DFT-PBE run on δ-zirconium dihydride in Fm-3m finished: volume of the conventional unit cell (12 atoms) = 110.3 Å³
r2SCAN+rVV10 run on Zn₂SnGeN₄ in I-42m finished: cell volume V = 196.2 Å³, number of formula units Z = 2
DFT-r2SCAN run on Rb₂Tl₇Br₉ in Amm2 finished: conventional cell volume = 1522 Å³, number of atoms in the cell = 36
DFT-r2SCAN run on MnPd2 in Immm finished: unit cell volume = 89.22 Å³, number of atoms in the cell = 6, volume per atom = 14.87 Å³
SevenNet-0 (machine-learned potential) run on gamma-TaNO finished: unit cell volume (Z = 8) = 330.6 Å³, volume per atom = 13.77 Å³
DFT-PBEsol run on SrIrSn in P4/nmm finished: unit cell volume = 149.2 Å³, number of formula units Z = 2
DFT-r2SCAN run on Zr₂Ir₂BiSb in P-4m2 finished: volume of the unit cell = 130.2 Å³, number of formula units Z = 1
DFT-PBEsol run on Li₅AgI₆ in P31m finished: cell volume = 384.5 Å³, number of formula units Z = 1